DFT results

GaIn4P2As3 in Imm2, +1% biaxial strain in the (001) plane by r2SCAN meta-GGA → computed minimum direct band gap 0.452 eV
Ga2TaAsO8 in No. 65 by r2SCAN+D3(BJ)-ATM+SOC → computed minimum direct band gap 1.858 eV
perovskite KZnF3 in Pm-3m, -1.2% biaxial strain in the (110) plane by DFT (PBEsol) → computed minimum direct band gap 5.500 eV
AgInRuH6 in No. 149 by HSE06 hybrid DFT → computed minimum direct band gap 2.761 eV
BaAg2Se2 in No. 164, same cell size and shape as SrAg2Se2 by HSE06 hybrid DFT → computed minimum direct band gap 1.701 eV
Ag2CdI4 in No. 111 by HSE06 hybrid DFT → computed minimum direct band gap 2.858 eV
YbI2 in No. 58 by DFT (PBEsol) (remark: doubtful: two programs disagree under PBEsol; 4f levels left out) → computed minimum direct band gap 3.403 eV
Ag2InBS4 in No. 82 by DFT (PBEsol) → computed minimum direct band gap 1.251 eV
AgIrS2 in P-3m1, on the lattice of NaIrS2 by HSE06 hybrid DFT → computed minimum direct band gap 1.619 eV, second-order elastic constant C11 181.0 GPa, second-order elastic constant C12 69.12 GPa, second-order elastic constant C13 66.58 GPa, second-order elastic constant C33 98.95 GPa, second-order elastic constant C44 -5.31 GPa
Mg3N2 in P63/mmc by HSE06 hybrid DFT → computed minimum direct band gap 2.478 eV; vs lab value: Mg3N2 (anti-bixbyite, Ia-3): band gap = 2.8 eV
In2AlN3 in No. 156 by HSE06 hybrid DFT → computed minimum direct band gap 1.366 eV
HfSnPtSe6 in No. 146 by HISS → computed minimum direct band gap 2.153 eV, harmonic mean of the directional hole effective masses 0.519 m_0
C4H5N3O5 in P-1 by HSE06+D3(BJ) → computed minimum direct band gap 3.899 eV
Li2TlAlSe4 in No. 82, -1% biaxial strain parallel to (001) by HSE06 hybrid DFT → computed minimum direct band gap 2.384 eV
Al2In2PAsSb2 in No. 42, -2% uniaxial deformation along [100] by DFT (PBEsol) (remark: doubtful: the gap is so narrow that the bands may be crossed or inverted) → computed minimum direct band gap 0.096 eV
zinc-blende CdTe, sheared by +1.5% between the [001] and [110] axes by r2SCAN+SOC → computed minimum direct band gap 0.861 eV; vs lab value: CdTe (F-43m): band gap = 1.4 eV (p-type electrode)